Computed values

At the r2SCAN+rVV10 level, LuScSb2 (I41/amd) shows a volume of the unit cell of 424.2 Å³, a number of atoms in the cell of 16 and a volume per atom of 26.51 Å³.
At the PBE+D3 level, cubic rubidium zinc fluoride shows a volume of the unit cell of 73.73 Å³, a number of formula units Z of 1 and a volume per atom of 14.75 Å³.
According to BEEF-vdW, CaFeC (P4/nmm) has a volume of the unit cell (Z = 2) of 97.55 Å³.
According to r2SCAN+rVV10, KAgTe (P63/mmc) has a volume of the unit cell of 184.1 Å³ and a number of formula units Z of 2.
According to r2SCAN, Zr6Cu7Zn16 (Fm-3m) has a volume of the unit cell (Z = 4) of 1727 Å³.
According to PBEsol, MgCo4Ga3 (P4/mmm) has a volume of the unit cell of 93.84 Å³ and a number of formula units Z of 1.
At the r2SCAN level, CdTlGaSe2Te2 (C2) shows a volume of the unit cell (Z = 2) of 448.9 Å³.
According to r2SCAN, Gd3ZnAlS7 (P63) has a volume of the unit cell of 514.8 Å³ and a number of atoms in the cell of 24.
At the LDA level, Pt (R-3m) shows a volume of the unit cell (hexagonal axes, 9 atoms) of 134.2 Å³.
According to r2SCAN, V6IrSi (Pm-3) has a volume of the unit cell of 105.1 Å³, a number of atoms in the cell of 8 and a volume per atom of 13.14 Å³.
At the r2SCAN+rVV10 level, Pb3I4Br2 (R-3m) shows a volume of the unit cell (hexagonal axes) of 1077 Å³, a number of formula units Z of 3 and a volume per atom of 39.88 Å³.
According to PET-OMAD-S (machine-learned potential), Sr2Hg4In2BiSb (Cm) has a volume of the unit cell (Z = 2) of 555.1 Å³ and a volume per atom of 27.76 Å³.
At the OFR2 level, chalcopyrite copper iron sulfide shows a volume of the unit cell (16 atoms) of 278.4 Å³ and a volume per atom of 17.40 Å³.
According to r2SCAN, TaVGeC (P-3m1) has a volume of the unit cell of 103.9 Å³, a number of formula units Z of 2 and a volume per atom of 12.99 Å³.
At the optB88-vdW level, NbAs (I41md) shows a volume of the unit cell (8 atoms) of 144.1 Å³ and a volume per atom of 18.01 Å³.
According to PET-OMat-S (machine-learned potential), Ti3NbN4 (R-3m) has a volume of the unit cell (hexagonal axes) of 478.2 Å³, a number of formula units Z of 6 and a volume per atom of 9.963 Å³.